First-principles data

alpha-beryllium sulfate was studied in mBJ, where its computed minimum direct band gap equals 10.40 eV.

Ti3CN in R3m was studied in PET-OMat-S (machine-learned potential) (remark: doubtful: the cell is unstable against strain in DFT), where its incompressibility equals 170 GPa.

NiCu<sub>6</sub>H<sub>2</sub> in R-3m was studied in r2SCAN meta-GGA, where its 300 K resistivity of 8-nm-wide square nanowires calculated with the r²SCAN functional equals 9.3 μΩ-cm.

Within r2SCAN meta-GGA, LuScSe2 in P4/mmm is found to have a ΔE<sub>f</sub> of -1.8 eV/atom.

KScO<sub>2</sub> in P6<sub>3</sub>/mmc was studied in HSE06 hybrid DFT, where its computed band gap equals 5.5 eV.

Within PET-OMAD-S (machine-learned potential), CuAu-ordered Ga<sub>0.5</sub>Al<sub>0.5</sub>N is found to have a κ<sub>l</sub>,avg (300 K) of 129.9 W/(m K), a lattice thermal conductivity perpendicular to the c axis at 300 K of 144.2 W/(m K), a κ<sub>L</sub>,c(300 K) of 101.2 W/(m K) and a κ<sub>l</sub>,avg (300 K, no isotope scattering) of 138.6 W/(m K).

Li<sub>2</sub>As in Fm-3m was studied in GGA-PBEsol, where its magnetization M equals 0.0 μB per atom.

Within PET-OMAD-S (machine-learned potential), LaIn<sub>3</sub> in Pm-3m is found to have an incompressibility of 58 GPa.

An isolated sheet of MoSSe in P6<sub>3</sub>mc (1 layer) was studied in DFT-LDA, where its cleavage energy equals 0.3 J m⁻².

Within r2SCAN meta-GGA, TlMoO<sub>2</sub>(PO<sub>4</sub>) in Fddd is found to have a density of 5.25 g/cm^3, an energy above the convex hull of competing phases of -15 meV/atom and an energy of cohesion of 5.20 eV/atom.

MnPd<sub>2</sub>F<sub>6</sub> in Cmmm was studied in r2SCAN+U, where its volume per atom equals 14 Å³ per atom.

Within r2SCAN meta-GGA, Sr<sub>4</sub>Fe<sub>3</sub>CrO<sub>8</sub> in P4/mmm is found to have a density of 5.30 g/cm^3, an energy above the convex hull of competing phases of 89 meV/atom, an energy of cohesion of 5.27 eV/atom and a DOS at the Fermi level of 0.03 per eV per atom.

K<sub>3</sub>Pd<sub>2</sub>As<sub>4</sub> in Amm2 was studied in r2SCAN+rVV10, where its magnetization M equals 0.0 μB per atom.

Within GGA-PBE, V<sub>2</sub>B in I4/mcm is found to have a volume per atom of 11 Å³ per atom.

MgAs2O6 in P-31m was studied in AFQMC on cohesion (with the RPA's size correction), where its AFQMC cohesive energy equals 4.54 eV/atom and its fraction of the cohesive energy due to electron correlation equals 51 %.

Within r2SCAN meta-GGA, Th<sub>2</sub>(CN<sub>2</sub>)N<sub>2</sub> in P6<sub>3</sub>/mmc is found to have a low-frequency dielectric constant of 18.